crystal, symmetry, theory, result
GePb5C2, R3m, HSE12s, "volume of the unit cell (hexagonal axes, Z = 3) 599.1 Å³; volume per atom 24.96 Å³"
UCa₂Tl₃S₆, C2/m, r²SCAN+rVV10, volume of the conventional unit cell 624.2 Å³; number of atoms in the cell 24; volume per atom 26.01 Å³
Nb₂PtTe₆, C2/m, DFT-LDA, unit cell volume (Z = 2) 451.6 Å³; volume per atom 25.09 Å³
Fe5CrO8, C2/m, r²SCAN+U, conventional cell volume (28 atoms) 298.2 Å³; volume per atom 10.65 Å³
Ga₂NAs, F4̄3m, PET-MAD-S 1.6 (machine-learned potential), cell volume V (64 atoms) 1089 Å³; volume per atom 17.01 Å³
Zn₂TeO₅, Cmcm, r²SCAN, cell volume V 394.2 Å³; number of atoms in the cell 32; volume per atom 12.32 Å³
ZnCa₄O₅, I4/m, r²SCAN, volume of the conventional unit cell 258.8 Å³; number of formula units Z 2
SnSc₂, P4/nmm, GGA-PBEsol, cell volume 138.3 Å³; number of formula units Z 2; volume per atom 23.05 Å³
AgCaSr, Pnma, r²SCAN, conventional cell volume (Z = 4) 407.4 Å³
Sc2CrCo3, R-3m, SevenNet-l3i5 (machine-learned potential), "unit cell volume (hexagonal axes, Z = 3) 245.6 Å³"
GaZnCo₂Ir₂Ti₂, P4̄m2, rVV10, volume of the conventional unit cell (8 atoms) 110.8 Å³
lead monoxide (PbO), P4₂/mnm, SevenNet-0 (machine-learned potential), cell volume V (8 atoms) 158.4 Å³
AlMg₅Ag₄, P4/mmm, r²SCAN, conventional cell volume (Z = 1) 181.7 Å³
langbeinite-type W₃Mg₂Rb₂O₁₂, -, r²SCAN, cell volume V 1270 Å³; number of atoms in the cell 76
Ge3Si3N8, Pm, MACE-MPA-0 (machine-learned potential), conventional cell volume 162.3 Å³; number of formula units Z 1
lithium titanyl arsenate (LiTiO(AsO₄)), Aem2, r²SCAN, unit-cell volume 377.6 Å³; number of formula units Z 4; volume per atom 11.80 Å³
Sn₆CoMn₅, Immm, GGA-PBEsol, cell volume V (24 atoms) 423.6 Å³
ordered Sn₀.₅Ge₀.₅Se₂, I4̄, PBE+D3(BJ), unit cell volume 340.5 Å³; number of atoms in the cell 12; volume per atom 28.38 Å³
Zn₃GeO₄, R3m, rev-vdW-DF2, volume of the unit cell (hexagonal axes) 301.7 Å³; number of formula units Z 3
Rh₃In₂O₈, C2/m, r²SCAN, unit cell volume (Z = 2) 308.9 Å³
LiMg4As3, P-6m2, GGA-PBEsol, unit cell volume (Z = 1) 170.3 Å³
CoIr, R3̄m, r²SCAN, unit cell volume (hexagonal axes) 153.4 Å³; number of formula units Z 6
orthorhombic indium vanadate, -, r²SCAN+rVV10, unit cell volume 320.2 Å³; number of formula units Z 4
BiSnCa₄, P4mm, r²SCAN, unit cell volume (Z = 1) 200.4 Å³
AlGa₂In₃N₆, P3m1, PET-OMat-S (machine-learned potential), cell volume V (12 atoms) 164.3 Å³; volume per atom 13.69 Å³
CsGeClI₂, Pmmm, revTPSS, volume of the unit cell (Z = 1) 190.4 Å³; volume per atom 38.07 Å³
Sc3BiO4Se2, Amm2, GGA-PBEsol, cell volume (20 atoms) 309.9 Å³
PbIn₂ZnO₆, P6̄m2, MACE-MPA-0 (machine-learned potential), unit cell volume (Z = 1) 137.2 Å³; volume per atom 13.72 Å³
GaAl2InO6, Cm, MACE-MPA-0 (machine-learned potential), cell volume V 219.2 Å³; number of formula units Z 2; volume per atom 10.96 Å³
ordered In₀.₅Ga₀.₅Te, P6₃mc, PBE+D3(BJ), conventional cell volume 260.7 Å³; number of atoms in the cell 8; volume per atom 32.58 Å³
Zn₄MgSe₅, I4/mmm, r²SCAN, cell volume 382.5 Å³; number of formula units Z 2
VSbP, C2/m, r²SCAN+rVV10, unit cell volume (Z = 4) 212.0 Å³